Task: estimate the r²SCAN result for Co4Si in P-1.
Answer: magnetic moment per formula unit 6.16 μB

Task: estimate the GGA-PBE result for LiMg14MnO16 in P4/mmm (remark: another spin order may be lower).
Answer: magnetic moment per formula unit 4.00 μB

Task: estimate the r²SCAN+rVV10 result for Mg3NiO4 in Pm-3m.
Answer: magnetic moment per formula unit 0.00 μB

Q: What does r²SCAN give for Pd3Au in P6_3/mmc (remark: the magnetic order is undecided)?
A: The magnetic moment per formula unit is 0.70 μB.